CaSc2Ag3 [P4/mmm] by DFT (r2SCAN) -> absorptive part of the interband relative permittivity at 3 eV 6.4, absorptive part of the interband relative permittivity at 5 eV 4.8